Simulation summary

* karrooite (MgTi2O5) (space group Cmcm): SevenNet-l3i5 (machine-learned potential) unit cell volume 374.0 Å³, number of formula units Z 4, volume per atom 11.69 Å³
* Na2LiVS4 (space group Pmn21): r²SCAN unit cell volume (16 atoms) 361.0 Å³